First-principles data

In2SbTe [No. 166]
functional: r2SCAN+rVV10
cell volume V (hexagonal axes, Z = 3): 342.4 Å³

trimanganese tellurate [No. 148]
functional: MACE-MPA-0 (machine-learned potential)
cell volume V (hexagonal axes): 765.1 Å³
number of formula units Z: 6

ZrBi2SrO6 [No. 148]
functional: MACE-MPA-0 (machine-learned potential)
cell volume V (hexagonal axes): 506.6 Å³
number of formula units Z: 3
volume per atom: 16.89 Å³

Ni3CaO6 [No. 12]
functional: r2SCAN+U
cell volume V (20 atoms): 228.0 Å³
volume per atom: 11.40 Å³

BaSb2 [P6/mmm]
functional: DFT (PBEsol)
cell volume V (3 atoms): 103.9 Å³
volume per atom: 34.63 Å³

AlMgBa4 [No. 123]
functional: SevenNet-0 (machine-learned potential)
cell volume V (6 atoms): 288.3 Å³
volume per atom: 48.05 Å³

Cu6Ni6RhCo [No. 6]
functional: DFT (PBEsol)
cell volume V (Z = 1): 155.6 Å³

MoWSe3Te [No. 156]
functional: PET-MAD-S 1.6+D3(BJ) (machine-learned potential)
cell volume V: 261.6 Å³
number of formula units Z: 2

Sn3Pd [No. 64]
functional: r2SCAN meta-GGA
cell volume V: 734.7 Å³
number of formula units Z: 8
volume per atom: 22.96 Å³

AuCs2AsF6 [No. 225]
functional: DFT (PBEsol)
cell volume V: 739.4 Å³
number of formula units Z: 4
volume per atom: 18.48 Å³

SrRhBe [P4/nmm]
functional: vdW-DF3-opt2
cell volume V (6 atoms): 142.4 Å³

In5Ga2P7 [R3m]
functional: r2SCAN+D4
cell volume V (hexagonal axes): 1005 Å³
number of formula units Z: 3

Ga2Ir2Ge [No. 60]
functional: r2SCAN meta-GGA
cell volume V: 618.4 Å³
number of atoms in the cell: 40

SnLa2BaOS [No. 129]
functional: DFT (PBEsol)
cell volume V (Z = 2): 335.5 Å³

ZrW2O8 [P213]
functional: vdW-DF2
cell volume V (Z = 4): 826.8 Å³

Pb3C5 [No. 156]
functional: DFT (PBE)
cell volume V (8 atoms): 129.4 Å³

Sn2VSe6 [No. 164]
functional: PBE+D3(BJ)
cell volume V: 210.6 Å³
number of formula units Z: 1

SnCoCuS4 [No. 74]
functional: DFT (PBEsol)
cell volume V: 485.7 Å³
number of formula units Z: 4

α-Hg2MoO4 [C2/c]
functional: HSE06 hybrid DFT
cell volume V (28 atoms): 473.8 Å³

RuKCs2H6 [No. 225]
functional: r2SCAN+rVV10
cell volume V (40 atoms): 688.5 Å³

α-moly disilicide [No. 139]
functional: SCAN
cell volume V: 80.01 Å³
number of formula units Z: 2
volume per atom: 13.34 Å³

D03 Fe3Ge
functional: r2SCAN meta-GGA
cell volume V (Z = 4): 190.4 Å³
volume per atom: 11.90 Å³

LiICl [No. 1]
functional: HISS
cell volume V (6 atoms): 189.4 Å³

Rh6Hf7 [No. 166]
functional: DFT (PBEsol)
cell volume V (hexagonal axes, Z = 3): 669.7 Å³